r2SCAN run on tetragonal Hf₃Ge₂ (P4/mbm, tetragonal) finished: energy of formation = -0.77 eV per atom
r²SCAN+rVV10 run on C7H7NO3 (P-1) finished: energy of formation = -0.34 eV per atom